Task: estimate the r²SCAN result for B6MnY2 in Pbam.
Answer: number of electrons in occupied 4d states per Y atom 2.1, normalized first moment of the occupied Y 4d projected density of states about EF -3.71 eV, number of electrons in occupied 3d states per Mn atom 5.6, normalized first moment of the occupied Mn 3d projected density of states about EF -2.69 eV, number of electrons in occupied 2p states per B atom 2.5 and normalized first moment of the occupied B 2p projected density of states about EF -4.10 eV